According to r²SCAN on a learned potential's paths, S vacancy (v$_{\mathrm{S}}$) diffusion in NbPS (Immm, No. 71) (path: the easiest) has an activation barrier for hopping of 1.52 eV.
According to r²SCAN, Ni$_{\mathrm{i}}$ migration in rhombohedral AlLaO$_3$ (q = +1, unpaired electrons: 1) (remark: this method missed its lab check) has an E$_m$ (3D) of 2.03 eV.
At the HSE level, Pt$_{\mathrm{i}}$ migration in β-Ga$_2$O$_3$ (q = +2) (remark: this method missed its lab check) shows a migration energy E$_m$ parallel to [0 1 0] of 1.46 eV.
According to HSE, Si migration by the interstitial mechanism in TiO2 (P42/mnm) (rutile, charge +4) has an E$_{mig}$ along [0 0 1] of 0.25 eV.
According to r²SCAN, migration of the La$_{\mathrm{In}}$–v$_{\mathrm{In}}$ pair in zinc-blende InP (q = -3) (remark: The r2SCAN search in 216 sites also met a path whose top is at only about 1.9 eV) has an E$_m$ (3D) of 2.10 eV.
At the RPA+ on r²SCAN's orbitals level, H$_{\mathrm{i}}$ migration in ordered zinc-blende GeSi (q = +1) shows an E$_m$ (3D) of 0.63 eV.
According to HSE, Sb$_{\mathrm{i}}$ migration in θ-Al$_2$O$_3$ (q = +5) has an E$_{mig}$ along [0 1 0] of 2.80 eV.
At the r²SCAN level, Ca migration by the vacancy mechanism in In2O3 (Ia-3) (bixbyite, on In's site, paired with a vacancy of In, charge -4) (remark: The guest and the vacancy have formal charges of one sign, so they may repel, and be kept together only by the definition) shows an E$_m$ (3D) of 2.12 eV and a peak energy of the highest guest-atom jump of 1.84 eV.
According to HSE, Ge migration by the interstitial mechanism in BN (P63/mmc) (hexagonal, charge +2) has a migration energy barrier E$_m$ parallel to the (0 0 1) plane of 0.55 eV.
At the HSE level, Fe$_{\mathrm{i}}$ migration in monoclinic HfO$_2$ (q = +3, unpaired electrons: 3) (remark: If the spin changes on the way, to 5 unpaired electrons, the barrier in r2SCAN could be as low as 3.09 eV; If the spin changes on the way, to 5 unpaired electrons, the barrier in HSE06 could be as low as 2.86 eV; this method missed its lab check) shows an E$_m$ (3D) of 3.34 eV.
At the HSE level, Co$_{\mathrm{i}}$ migration in bulk 2H-MoS$_2$ (q = +1, unpaired electrons: 2) shows a migration energy barrier E$_m$ parallel to the (0 0 1) plane of 0.44 eV.
At the HSE level, Ni migration by the interstitial mechanism in Si2N2O (Cmc21) (orthorhombic, charge 0) shows an E$_{mig}$ along [0 0 1] of 0.62 eV.
At the RPA+ on r²SCAN's orbitals level, Co migration by the interstitial mechanism in WSe2 (bulk 2H, charge 0, unpaired electrons: 1) (remark: At the lowest form or the saddle a carrier is only weakly bound, and spreads over much of the supercell; this method missed its lab check) shows an energy barrier for diffusion within the (0 0 1) plane of 0.94 eV.
At the RPA+ on r²SCAN's orbitals level, Zr$_{\mathrm{i}}$ migration in zinc-blende SeZn (q = +1, unpaired electrons: 3) (remark: The search reached its limit of time before it had tried every likely hop, so a lower path is likelier than usual; If the spin changes on the way, to 1 unpaired electrons, the barrier in r2SCAN could be as low as 0.78 eV; this method missed its lab check) shows an E$_m$ (3D) of 1.66 eV.
At the RPA+ on r²SCAN's orbitals level, migration of the Hf$_{\mathrm{Zr}}$–v$_{\mathrm{Zr}}$ pair in monoclinic O$_2$Zr (q = -4) (remark: this method missed its lab check) shows a migration energy E$_m$ parallel to [0 0 1] of 2.89 eV.